Calculated properties

Q: What does r²SCAN give for Ca4N4Se (Pnma)?
A: The mean Bader basin volume (Ca) is 13.6 Å³, the mean Bader basin volume (N) is 16.0 Å³ and the mean Bader basin volume (Se) is 37.4 Å³.